{"compound": "tetragonal Pd₂AuCu₃", "space_group": "P4/mmm, #123", "method": "MACE-MPA-0 (machine-learned potential)", "stiffness matrix element C11 [GPa]": 139.7, "stiffness matrix element C12 [GPa]": 148.4, "stiffness matrix element C13 [GPa]": 135.1, "stiffness matrix element C33 [GPa]": 172.8, "stiffness matrix element C44 [GPa]": 83.16}
{"compound": "pilsenite (Bi₄Te₃)", "system": "Sr_Bi (6-fold site), 1/16 substitution", "method": "PET-OMAD-S (machine-learned potential)", "substitution energy E_sub [eV]": -2.68}
{"compound": "Cs2GeW3O12", "space_group": "C2", "method": "DFT-r2SCAN", "V/N [A^3/atom]": 14.7}
{"compound": "orthorhombic BaSr₂RhO₅", "space_group": "Immm, #71", "method": "DFT-HSE06", "remark": "doubtful: the k-mesh, or the interpolation on it, may be too coarse", "density of electronic states g(E) within roughly 0.2 eV on either side of the Fermi level [states/eV per atom]": 0.106}
{"compound": "monoclinic LaNiPoO₆", "space_group": "C2, #5", "method": "r2SCAN+U", "hole effective mass along a direction 3° from [101̄] [m₀]": 3.1, "hole effective mass along a direction 4° from [101] [m₀]": 5.0, "b-axis hole effective mass [m₀]": 5.9}
{"compound": "monoclinic Li₃La₂NpSe₆", "space_group": "C2/m, #12", "method": "r2SCAN+rVV10 shifted to the HSE06 gap", "refractive index in the long-wavelength limit": 2.51, "ε_inf": 6.28, "optical constant n at 589 nm": 2.86, "zero-frequency electronic birefringence Δn(0)": 0.187, "refractive-index anisotropy at 589 nm": 0.476, "direct optical absorption onset E_onset at 1 μm⁻¹ [eV]": 2.10}
{"compound": "monoclinic Ta₂IrS₆", "space_group": "C2/m, #12", "method": "r2SCAN+rVV10", "N_5d(EF) of Ir in states/(eV·Ir atom)": 0.059, "N_5d(EF) of Ta in states/(eV·Ta atom)": 0.39, "N_3p(EF) of S in states/(eV·S atom)": 0.060}
{"compound": "cubic La₁₂Ni₆Te", "space_group": "Im3̄, #204", "method": "DFT-r2SCAN", "⟨q_Bader⟩(La) [e]": 0.88, "⟨q_Bader⟩(Ni) [e]": -1.42, "⟨q_Bader⟩(Te) [e]": -1.55}
{"compound": "ZnP2", "space_group": "Pna21", "system": "holes", "method": "HSE06 with spin–orbit coupling", "(S²σ/τ)_max at T = 300 K [×10¹⁰ W/(m K² s)]": 28, "(S²σ/τ)_max at T = 600 K [×10¹⁰ W/(m K² s)]": 73, "(S²σ/τ)_max at T = 900 K [×10¹⁰ W/(m K² s)]": 100}
{"compound": "monoclinic Ba₃Pr₂UAs₆", "space_group": "C2/m, #12", "method": "r2SCAN+rVV10", "density of states effective mass for electrons [m₀]": 9.7, "Nc at 300 K [cm^-3]": 7.6e+20, "energy offset of the second conduction band from the first [eV]": 0.08, "mh* [m₀]": 1.1, "density of states effective mass of holes [m₀]": 2.2, "valence-band effective DOS at 300 K [cm^-3]": 8.1e+19}
{"compound": "trigonal HfTi₄Se₁₀", "space_group": "P3̄m1, #164", "method": "r2SCAN+rVV10", "V/N [A^3/atom]": 22.7}
{"compound": "trigonal PdPt₃Cu₂", "space_group": "P3̄m1, #164", "method": "DFT-r2SCAN", "enthalpy of formation [eV atom⁻¹]": -0.14}
{"compound": "Pd5Ag4Zn", "space_group": "P4/mmm", "system": "(110) surface, 8.0 Å film", "method": "DFT-HSE06", "remark": "doubtful", "density of electronic states g(E) within roughly 0.2 eV on either side of the Fermi level [states/eV per atom]": 0.269}
{"compound": "monoclinic Al(HPO₄)(H₂PO₄)·4H₂O", "space_group": "P2₁, #4", "method": "DFT-HSE06", "theoretical electronic band gap [eV]": 7.67}
{"compound": "inverse spinel Mg₂SnO₄", "space_group": "Imma, #74", "method": "DD-RSH-CAM with spin-orbit coupling", "theoretical smallest vertical gap relative to the band gap Eg, both from DD-RSH-CAM [eV]": 0.00}
{"compound": "orthorhombic Sc₄CS₃", "space_group": "Cmmm, #65", "method": "DFT-r2SCAN", "V/N [A^3/atom]": 16.5}